Calculated properties

hexagonal Pu2Co (P-62m, #189)
functional: CHGNet 0.3.0 (machine-learned potential)
atomic volume: 21.0 Å³ per atom

hexagonal Ta2S3 (P6_322, #182)
functional: r2SCAN meta-GGA
root-mean-square displacement of Ta along one axis at 298 K: 0.056 Å
root-mean-square displacement of S along one axis at 298 K: 0.065 Å

tetragonal Ca8AuP5 (I-4, #82)
functional: r2SCAN meta-GGA
bulk modulus K: 49 GPa

trigonal ZnGeSe2 (P3m1, #156)
functional: HSE06 hybrid DFT
electronic part of the relative permittivity (εel): 9.91
n: 3.15
linear birefringence: 0.236
below-gap reflectance: 0.268
electronic polarizability volume: 16.5 Å³ per formula unit

orthorhombic Li3MnN2 (Cmcm, #63)
functional: r2SCAN meta-GGA
Mn–N nearest-neighbor distance: 1.69 Å
Li–N nearest-neighbor distance: 2.05 Å

monoclinic Ca2CoSn2 (C2/m, #12)
functional: r2SCAN meta-GGA
3d-projected electron count per Co site in the occupied bands: 7.8
normalized first moment of the occupied Co 3d projected density of states about EF: -2.34 eV
5s-projected electron count per Sn site in the occupied bands: 1.6
normalized first moment of the occupied Sn 5s projected density of states about EF: -7.37 eV
5p-projected electron count per Sn site in the occupied bands: 3.7
normalized first moment of the occupied Sn 5p projected density of states about EF: -2.12 eV

MoAs2O7 (P21/c)
functional: r2SCAN+U+rVV10
mean Bader effective charge QB of Mo: 2.79 e
mean Bader effective charge QB of As: 2.40 e
mean Bader effective charge QB of O: -1.09 e

monoclinic In2Ti2O7 (C2/m, #12), Mg_In
functional: r2SCAN with HSE06 band edges
emission FWHM at 300 K for electron capture in charge state 0: 0.73 eV

tetragonal Rb2SnBr2Cl2 (I4/mmm, #139)
functional: r2SCAN+rVV10
energy above the hull (EAH): 54 meV per atom
cohesion energy: 3.18 eV atom⁻¹
volumetric mass density: 3.37 g/cm³
formation energy per atom including spin-orbit coupling: -1.645 eV atom⁻¹

rhombohedral Ce2Co15Al2 (R-3m, #166)
functional: r2SCAN meta-GGA
aluminum electric field gradient (Vzz): 0.60 ×10²¹ V/m²
Al-site field-gradient asymmetry parameter: 0.00
magnitude of the Al quadrupole coupling constant: 2.11 MHz
highest zero-field quadrupole resonance frequency of the Al nuclei: 0.634 MHz

monoclinic Cu2ZnGeTe4 (Pc, #7), temperature: 600, bands: hse06, carriers: holes, doping: 19
functional: AMSET without the carriers' screening of phonons (r2SCAN's bands fitted to HSE06's, with spin-orbit coupling)
p-type Seebeck coefficient S (10¹⁹ cm⁻³, 600 K, AMSET): 330 μV/K
maximum p-type power factor at 600 K from AMSET: 34.8 μW/(cm K²)
AMSET best-axis power factor S²σ at optimal hole doping at 600 K: 37.1 μW/(cm K²)
AMSET peak σS² along the most favorable axis divided by σS² along the least favorable axis at equal p-type doping and 600 K: 1.1
p-type zT_max at 600 K for an assumed κ_lat: 1.00

monoclinic Nb2NiSi2 (C2/m, #12)
functional: r2SCAN meta-GGA
bulk modulus K: 214 GPa